We ran r²SCAN on tetragonal MnFe2ZnC [P4/mmm] and found that its N_3d(EF) of Mn in states/(eV·Mn atom) is 0.39, its N_3d(EF) of Fe in states/(eV·Fe atom) is 0.79, its N_3d(EF) of Zn in states/(eV·Zn atom) is 0.009 and its N_2p(EF) of C in states/(eV·C atom) is 0.16.
We ran r²SCAN on tetragonal LuCuSb2 [P4/nmm] and found that its N_5d(EF) of Lu in states/(eV·Lu atom) is 0.22, its N_4f(EF) of Lu in states/(eV·Lu atom) is 0.002, its N_3d(EF) of Cu in states/(eV·Cu atom) is 0.091, its N_5s(EF) of Sb in states/(eV·Sb atom) is 0.027 and its N_5p(EF) of Sb in states/(eV·Sb atom) is 0.35.
We ran r²SCAN on rhombohedral Au (gold) [R-3m] and found that its N_5d(EF) of Au in states/(eV·Au atom) is 0.085.
We ran r2SCAN+U on orthorhombic SrLa3Co2Ti2O12 [C222] and found that its N_4d(EF) of Sr in states/(eV·Sr atom) is 0.009, its N_5d(EF) of La in states/(eV·La atom) is 0.017, its N_4f(EF) of La in states/(eV·La atom) is 0.010, its N_3d(EF) of Co in states/(eV·Co atom) is 1.79, its N_3d(EF) of Ti in states/(eV·Ti atom) is 0.031 and its N_2p(EF) of O in states/(eV·O atom) is 0.099.
We ran r²SCAN on tetragonal Ni4Pd5Ag [P4/mmm] and found that its N_3d(EF) of Ni in states/(eV·Ni atom) is 1.58, its N_4d(EF) of Pd in states/(eV·Pd atom) is 0.68 and its N_4d(EF) of Ag in states/(eV·Ag atom) is 0.065.
When tetragonal Nb5W3 [P4/mmm] is calculated with r²SCAN, the N_4d(EF) of Nb in states/(eV·Nb atom) is 0.70 and the N_5d(EF) of W in states/(eV·W atom) is 0.73.
We ran r²SCAN on tetragonal Sc2HfAg [P4/mmm] and found that its N_3d(EF) of Sc in states/(eV·Sc atom) is 0.96, its N_5d(EF) of Hf in states/(eV·Hf atom) is 1.00 and its N_4d(EF) of Ag in states/(eV·Ag atom) is 0.036.
When orthorhombic Cu8AlSi2 [Immm] is calculated with r²SCAN, the N_3d(EF) of Cu in states/(eV·Cu atom) is 0.094, the N_3p(EF) of Al in states/(eV·Al atom) is 0.36 and the N_3p(EF) of Si in states/(eV·Si atom) is 0.40.